{"formula": "HfV2PtS8", "sg": "#12", "xc": "PBEsol+DMFT", "Sommerfeld constant [mJ/(mol K²)]": 36.06}
{"formula": "MoFe2AlN", "sg": "#123", "xc": "PBEsol+DMFT", "Sommerfeld constant [mJ/(mol K²)]": 66.25}
{"formula": "hcp palladium (Pd)", "xc": "PBEsol+DMFT", "Sommerfeld constant [mJ/(mol K²)]": 7.777, "measured": "Pd (Fm-3m): Sommerfeld coefficient 9.42 mJ/(mol K²) (low-temperature calorimetry)"}
{"formula": "Hf6Nb2WIn3", "sg": "Cmmm", "xc": "PBEsol+DMFT", "Sommerfeld constant [mJ/(mol K²)]": 19.45}
{"formula": "HfNbN2", "sg": "#164", "case": "SL with (m, n) = (2, 2)", "xc": "PBEsol+DMFT", "Sommerfeld constant [mJ/(mol K²)]": 3.028}
{"formula": "YCoMn", "sg": "#51", "xc": "PBEsol+DMFT", "Sommerfeld constant [mJ/(mol K²)]": 14.604}
{"formula": "Ta3FeRh2", "sg": "#123", "xc": "PBEsol+DMFT", "Sommerfeld constant [mJ/(mol K²)]": 19.326}
{"formula": "Hf4Co", "sg": "#87", "case": "at 6 GPa", "xc": "PBEsol+DMFT", "Sommerfeld constant [mJ/(mol K²)]": 12.900}
{"formula": "SrCaIr2Fe2Si4", "sg": "#21", "xc": "PBEsol+DMFT", "Sommerfeld constant [mJ/(mol K²)]": 22.29}
{"formula": "infinite-layer SrCuO2", "case": "at 2 GPa", "xc": "PBEsol+DMFT", "Sommerfeld constant [mJ/(mol K²)]": 2.860}
{"formula": "CoTlSi", "sg": "#11", "xc": "PBEsol+DMFT", "Sommerfeld constant [mJ/(mol K²)]": 5.199}
{"formula": "TiRuNiAl", "sg": "#216", "xc": "PBEsol+DMFT", "Sommerfeld constant [mJ/(mol K²)]": 8.848}
{"formula": "WRu2Ni", "sg": "#123", "case": "[001] axis strained by +2%, remaining dimensions unchanged", "xc": "PBEsol+DMFT", "Sommerfeld constant [mJ/(mol K²)]": 7.016}
{"formula": "Nb3AlC", "sg": "Pm-3m", "xc": "PBEsol+DMFT", "Sommerfeld constant [mJ/(mol K²)]": 20.840}
{"formula": "Ti2HfVN4", "sg": "R3m", "case": "-3% biaxial strain in the (0001) plane", "xc": "PBEsol+DMFT", "Sommerfeld constant [mJ/(mol K²)]": 17.536}
{"formula": "L12 PtNi3", "sg": "Pm-3m", "xc": "PBEsol+DMFT", "Sommerfeld constant [mJ/(mol K²)]": 38.684}
{"formula": "Hf4Ru3Co", "sg": "#47", "case": "under biaxial strain of +0.5% in the (001) plane", "xc": "PBEsol+DMFT", "Sommerfeld constant [mJ/(mol K²)]": 16.376}
{"formula": "infinite-layer CaCuO2", "case": "uniaxial strain ε = -0.75% along [110]", "xc": "PBEsol+DMFT", "Sommerfeld constant [mJ/(mol K²)]": 3.736}
{"formula": "LiZrIrNi", "sg": "#216", "xc": "PBEsol+DMFT", "Sommerfeld constant [mJ/(mol K²)]": 2.296}
{"formula": "TaNbS2Te2", "sg": "#156", "xc": "PBEsol+DMFT", "Sommerfeld constant [mJ/(mol K²)]": 20.898}
{"formula": "ruthenium sesquioxide (Ru2O3)", "sg": "#71", "xc": "PBEsol+DMFT", "Sommerfeld constant [mJ/(mol K²)]": 19.505}
{"formula": "CoPt2", "sg": "#139", "xc": "PBEsol+DMFT", "Sommerfeld constant [mJ/(mol K²)]": 50.67}
{"formula": "Mn3Cu", "sg": "#59", "xc": "PBEsol+DMFT", "Sommerfeld constant [mJ/(mol K²)]": 27.236}
{"formula": "Ti3PdNi3P4", "sg": "Pm", "xc": "PBEsol+DMFT", "Sommerfeld constant [mJ/(mol K²)]": 8.15}